DFT results

When C₁₅H₁₄BrN₃O₂S (space group P-1, no. 2) is calculated with r2SCAN+rVV10, the volume of the unit cell is 745.2 Å³ and the number of atoms in the cell is 72. We ran r²SCAN on ordered Sn₀.₈₇₅Ge₀.₁₂₅O₂ (space group Immm, no. 71) and found that its volume of the unit cell (48 atoms) is 564.5 Å³.